Calculated properties

## Cu2Ni9Fe (space group P4/mmm), uniaxial [001] strain of -1.2%
DFT (PBEsol) results
volume per atom: 10.5 Å³/atom

## CsCaCO3F (space group P-6m2), on the lattice of CsSrCO3F
PBE0 results
calculated electronic band gap: 6.60 eV

## Ba2SrIn2O6 (space group I4/mmm)
r2SCAN meta-GGA results
∂E_g/∂p: 17.8 meV/GPa
calculated volume deformation potential of the band gap a_V: -1.84 eV
calculated change in the smallest direct energy gap per unit volumetric strain: -2.60 eV
hydrostatic bulk modulus: 103 GPa

## TlKSiSe3 (space group C2/m)
r²SCAN+rVV10 results
mean Bader charge on potassium atoms: 0.83 e
mean Bader charge on thallium atoms: 0.55 e
mean Bader charge on silicon atoms: 2.22 e
mean Bader charge on selenium atoms: -1.20 e

## K2PbCrCl6 (space group P-1)
r²SCAN+U+rVV10 results
E(VB) − E(VB−1) in the spin channel of the valence-band maximum: 1.06 eV

## GePO4F (space group Pnma)
r2SCAN meta-GGA results
compression modulus: 99 GPa

## Na2CsSbSe4 (space group I-42m), uniaxial [100] strain of +0.8%
r2SCAN meta-GGA results
directionally averaged hole effective mass (harmonic mean): 1.677 mₑ
strain-induced change in total energy: 0.113 meV atom⁻¹
axial stress under uniaxial loading (tensile positive): 0.230 GPa

## Sn3RhRu2Sc3 (space group P-62m)
r2SCAN meta-GGA results
Sc 3d PDOS at E_F (states/eV/Sc atom): 0.79
Ru 4d PDOS at E_F (states/eV/Ru atom): 0.95
Rh 4d PDOS at E_F (states/eV/Rh atom): 0.64
Sn 5s PDOS at E_F (states/eV/Sn atom): 0.020
Sn 5p PDOS at E_F (states/eV/Sn atom): 0.55

## CrNiSe4 (space group P2/m)
r²SCAN+rVV10 results
N(E_F): 0.39 per eV per atom

## RhLa2Ge (space group Amm2)
r2SCAN meta-GGA results
minimum rhodium–germanium bond distance d_min: 2.67 angstrom
minimum lanthanum–rhodium bond distance d_min: 2.93 angstrom
minimum lanthanum–germanium bond distance d_min: 3.10 angstrom

## CoNiSi4 (space group P4/mmm)
DFT (PBEsol) results
compression modulus: 183 GPa

## Al3AuY4 (space group P4/mmm), neutral interstitial yttrium (Y_i), supercell size: 32 atoms
r²SCAN+SOC results
remark: doubtful
electronic DOS in a window of about ±0.4 eV centered on the Fermi energy: 0.613 states/eV per atom